NbMoCr2C2 [P4mm] by PET-OMat-S (machine-learned potential) -> VRH shear modulus G 148.9 GPa, modulus of elasticity (Hill average) 374.4 GPa, C11 440.1 GPa, C12 225.7 GPa, C13 123.0 GPa, C33 493.1 GPa